DFT results

At the r2SCAN+SOC level, the mercury beryllium sulfide Hg3BeS4 [I-42m] (remark: The undoped crystal's own electrons and holes change the coefficient by 10 μV/K or more up to 10¹⁸ per cm³ at 900 K, and the second set's often at heavier doping and lower temperature too. Those values hang on the gap, and on giving electrons and holes the same relaxation time. r2SCAN usually makes a gap too narrow. HSE06 gives these bands a gap of 1.38 eV) shows an undoped electrical conductivity over relaxation time along the a axis at 600 K of 0.0027 ×10¹⁸ per Ω m s, an undoped electrical conductivity over relaxation time along the a axis at 900 K of 0.066 ×10¹⁸ per Ω m s, an undoped electrical conductivity over relaxation time along the c axis at 600 K of 0.0024 ×10¹⁸ per Ω m s and an undoped electrical conductivity over relaxation time along the c axis at 900 K of 0.059 ×10¹⁸ per Ω m s.
At the r2SCAN+rVV10 level, La2PS [Pmmn] shows a mean Bader charge on lanthanum atoms of 1.65 e, a mean Bader charge on phosphorus atoms of -1.82 e and a mean Bader charge on sulfur atoms of -1.48 e.
According to r2SCAN+U, SrCo3O(PO4)3 [P21/m] has a mean Bader charge on strontium atoms of 1.70 e, a mean Bader charge on cobalt atoms of 1.77 e, a mean Bader charge on phosphorus atoms of 3.88 e and a mean Bader charge on oxygen atoms of -1.44 e.
According to DFT-PBEsol, the magnesium cadmium oxide Mg3CdO4 [Pmmm] (uniaxial strain ∥ [100]: +0.75%) (remark: without LO-TO splitting) has a highest Γ-point phonon frequency of 559 cm^-1.
According to hybrid DFT (HSE06), NaKTa2S4 [P-3m1] (remark: doubtful: it includes the strain energy of another functional's geometry) has an E_f of -1.28 eV/atom.
At the DFT (r2SCAN) level, the strontium platinum aluminum silicide Sr2Pt3Al4Si [P-4m2] shows an interband imaginary permittivity ε″ at 3 eV of 5.6 and an interband imaginary permittivity ε″ at 5 eV of 6.0.
According to HISS, CH7N7O4 [Pc] (-2% biaxial strain in the (001) plane) (remark: doubtful) has an effective mass of electrons of 5.35 m₀.
At the DFT (r2SCAN) level, Sc4GeCBi [Cmcm] shows an intensity reflection coefficient at 450 nm of 42 %, an intensity reflection coefficient at 550 nm of 45 %, an intensity reflection coefficient at 633 nm of 43 % and an intensity reflection coefficient at 650 nm of 43 %.